- KSbP2Se6 (P21): r2SCAN+rVV10 volume of the unit cell (20 atoms) 549.0 Å³, volume per atom 27.45 Å³
- rhombohedral ordered Ga0.5Al0.5N (R3m): PBE+D3(BJ) volume of the unit cell (hexagonal axes) 132.6 Å³, number of atoms in the cell 12, volume per atom 11.05 Å³
- tetragonal Mg3Pt2H2 (I4/mmm): r²SCAN volume of the unit cell 184.9 Å³, number of formula units Z 2
- AlN (P-6m2): WC volume of the unit cell (Z = 1) 17.98 Å³